Task: estimate the r²SCAN result for Au2Zr3 in P4/mmm.
Answer: convex hull distance ΔE_hull 78 meV atom⁻¹, cohesive energy Ec 5.22 eV per atom, Fermi-level density of states 0.84 per eV per atom, γ_bare 9.95 mJ/(mol K²), volumetric mass density 10.84 g/cm^3 and ΔEf with SOC -0.463 eV per atom

Task: estimate the r²SCAN result for PdCu4Ag in Cmmm.
Answer: convex hull distance ΔE_hull 58 meV atom⁻¹, cohesive energy Ec 3.77 eV per atom, Fermi-level density of states 0.28 per eV per atom, γ_bare 3.90 mJ/(mol K²) and volumetric mass density 9.97 g/cm^3